Computed values

r²SCAN shifted to the HSE06 gap predicts that Sr3TaN3 [P6_3/m] has a computed E_onset − Eg of 0.05 eV, a photon energy hν at the 10 per micron onset of direct absorption of 1.56 eV and a η_max of an ideal 0.5 μm thick solar cell (direct transitions only) of 30.5 %.
r²SCAN+rVV10 shifted to the HSE06 gap gives KYGeSe3 [P2_1/m] a computed E_onset − Eg of 0.15 eV, a photon energy hν at the 10 per micron onset of direct absorption of 2.22 eV, a 589 nm absorption coefficient due to k-conserving transitions of 3.3 per μm and a η_max of an ideal 0.5 μm thick solar cell (direct transitions only) of 26.1 %.
r²SCAN shifted to the HSE06 gap gives Rb2RuO4 [Pnma] a computed E_onset − Eg of 0.02 eV, a photon energy hν at the 10 per micron onset of direct absorption of 2.83 eV, a 589 nm absorption coefficient due to k-conserving transitions of 0.00 per μm and a η_max of an ideal 0.5 μm thick solar cell (direct transitions only) of 5.3 %.
r²SCAN+rVV10 shifted to the HSE06 gap gives Cs2PuO2Br4 [P2_1/c] a computed E_onset − Eg of 0.07 eV, a photon energy hν at the 10 per micron onset of direct absorption of 2.83 eV, a 589 nm absorption coefficient due to k-conserving transitions of 0.00 per μm and a η_max of an ideal 0.5 μm thick solar cell (direct transitions only) of 17.4 %.